DFT results

r2SCAN + SOC run on Cu1 Mg5 O6 (C2/m, no. 12) finished: orbital moment μL of Cu for b-axis magnetisation = 0.029 μB, orbital moment per Cu atom for M ∥ [0.99 0 1] = 0.029 μB
r2SCAN + SOC run on Co2 Fe8 Si1 (C2/m, no. 12) finished: orbital moment μL of Co for b-axis magnetisation = 0.072 μB
r2SCAN + SOC run on Mg1 Ni10 Sc1 (Pmmm, no. 47) finished: orbital moment of Sc for c-axis magnetisation = -0.003 μB
r2SCAN + SOC run on Fe1 Ni3 Se4 (P-43m, no. 215) finished: Ni orbital moment for magnetization along the a axis = 0.061 μB, Fe orbital moment for magnetization along the a axis = 0.050 μB
r2SCAN + SOC run on Co1 Fe2 N1 Pt1 (P4/mmm, no. 123) finished: orbital moment of Pt for c-axis magnetisation = 0.110 μB, orbital moment of N for c-axis magnetisation = 0.003 μB, Co orbital moment for magnetization along the a axis = 0.052 μB
r2SCAN + SOC run on As3 Fe1 Mn3 Rh2 (Amm2, no. 38) finished: Rh orbital moment for magnetization along the a axis = 0.004 μB, orbital moment of Rh for c-axis magnetisation = 0.002 μB
r2SCAN + SOC run on AgMnOTe (P4/nmm) finished: orbital moment of Te for c-axis magnetisation = 0.000 μB
r2SCAN + SOC run on Fe2 N1 V3 (P4_132, no. 213) finished: Fe orbital moment for magnetization along the a axis = 0.040 μB
r2SCAN + SOC run on Co4Ni4Rh (I4/mmm) finished: orbital moment of Co for c-axis magnetisation = 0.076 μB, orbital moment of Ni for c-axis magnetisation = 0.043 μB, Co orbital moment for magnetization along the a axis = 0.071 μB, Ni orbital moment for magnetization along the a axis = 0.045 μB
r2SCAN + SOC run on Ca1 Ni1 Pt2 (R-3m, no. 166) finished: orbital moment of Pt for c-axis magnetisation = 0.004 μB, Pt orbital moment for magnetization along the a axis = 0.011 μB
r2SCAN + SOC run on Hf1 Ni9 Zn2 (P4/mmm, no. 123) finished: orbital moment of Hf for c-axis magnetisation = -0.003 μB, Hf orbital moment for magnetization along the a axis = -0.004 μB
r2SCAN + SOC run on Ni6 Ru1 V2 (C2/m, no. 12) finished: orbital moment μL of V for b-axis magnetisation = -0.005 μB
r2SCAN + SOC run on Cr1 F6 K2 Na1 (Fm-3m, no. 225) finished: Cr orbital moment for magnetization along the a axis = -0.025 μB
r2SCAN + SOC run on Al1 Cr1 Mn2 (Fm-3m, no. 225) finished: Mn orbital moment for magnetization along the a axis = 0.004 μB, Cr orbital moment for magnetization along the a axis = -0.017 μB
r2SCAN + SOC run on Hf1 Mn1 Ru2 (P4/mmm, no. 123) finished: Hf orbital moment for magnetization along the a axis = -0.004 μB
r2SCAN + SOC run on CrRhPt2 (P4/mmm) finished: orbital moment of Cr for c-axis magnetisation = 0.062 μB, orbital magnetic moment of chromium with spins along [110] = 0.085 μB, orbital magnetic moment of platinum with spins along [110] = 0.072 μB